First-principles data

According to DFT-PBE, neutral Zn_{i} in ZnTe (supercell of 32 atoms) has a greatest distance moved by any host atom of 0.088 Å.

According to DFT-PBE, neutral Cu_{i} in phenacite-type Ge3N4 (supercell of 28 atoms) has a greatest distance moved by any host atom of 0.393 Å.

According to DFT-PBEsol, neutral H_{i} in cubic NaI (space group Fm-3m, No. 225) (supercell of 32 atoms) has a greatest distance moved by any host atom of 0.097 Å.